At the r2SCAN level, PdAuZn4 in C2/m shows a colour CIELAB (L*) of 85, a colour CIELAB (a*) of 3, a colour CIELAB (b*) of 9 and a colour CIELAB (C*) of 10.
At the r2SCAN level, Sc2IrGa3 in Fmmm shows a colour CIELAB (L*) of 79, a colour CIELAB (a*) of -1, a colour CIELAB (b*) of 2 and a colour CIELAB (C*) of 2.
According to r2SCAN, tetragonal MgCoRu$_{2}$C (magnesium cobalt ruthenium carbide) in P4/mmm, tetragonal has a colour CIELAB (L*) of 78, a colour CIELAB (a*) of -1, a colour CIELAB (b*) of 0.00 and a colour CIELAB (C*) of 1.
According to r2SCAN, orthorhombic intermetallic LaMg$_{5}$Zn$_{2}$ in Immm, orthorhombic has a colour CIELAB (L*) of 86, a colour CIELAB (a*) of 0.00, a colour CIELAB (b*) of 5 and a colour CIELAB (C*) of 5.
At the r2SCAN level, Rh4PtZn2Ga in P4/mmm shows a colour CIELAB (L*) of 83, a colour CIELAB (a*) of -1, a colour CIELAB (b*) of 3 and a colour CIELAB (C*) of 3.
At the r2SCAN level, Ti5MnGa2 in I4/mmm shows a colour CIELAB (L*) of 78, a colour CIELAB (a*) of 0.00, a colour CIELAB (b*) of -2 and a colour CIELAB (C*) of 2.
According to r2SCAN, tetragonal intermetallic Sr$_{2}$MgAg$_{4}$Sn$_{3}$ in P$\bar{4}$m2, tetragonal has a colour CIELAB (L*) of 78, a colour CIELAB (a*) of -2, a colour CIELAB (b*) of 10 and a colour CIELAB (C*) of 10.
According to r2SCAN, PrAl2Si2 in #164 has a colour CIELAB (L*) of 73, a colour CIELAB (a*) of 0.00, a colour CIELAB (b*) of -4 and a colour CIELAB (C*) of 4.
At the r2SCAN level, Y5NbN6 in C2/m shows a colour CIELAB (L*) of 43, a colour CIELAB (a*) of 7, a colour CIELAB (b*) of -19 and a colour CIELAB (C*) of 20.
At the r2SCAN level, orthorhombic Sc$_{2}$ZnP (scandium zinc phosphide) in Amm2, orthorhombic shows a colour CIELAB (L*) of 66, a colour CIELAB (a*) of 0.00, a colour CIELAB (b*) of -1 and a colour CIELAB (C*) of 1.
At the r2SCAN level, orthorhombic intermetallic Sr$_{2}$Cu$_{5}$Al$_{5}$ in Amm2, orthorhombic shows a colour CIELAB (L*) of 82, a colour CIELAB (a*) of -1, a colour CIELAB (b*) of 3 and a colour CIELAB (C*) of 3.
According to r2SCAN, cubic intermetallic ZrMoMn$_{4}$ in F$\bar{4}$3m, cubic has a colour CIELAB (L*) of 79, a colour CIELAB (a*) of 0.00, a colour CIELAB (b*) of 0.00 and a colour CIELAB (C*) of 0.00.